Computed values

- MnNi2 (C2/m): r²SCAN (remark: not the ground state) average Ni-site bond length (12 nearest neighbors) 2.537 angstrom